Computed values

Rb2NbO3F, (100) film, about 10 Å thick by HSEsol => computed band gap 1.83 eV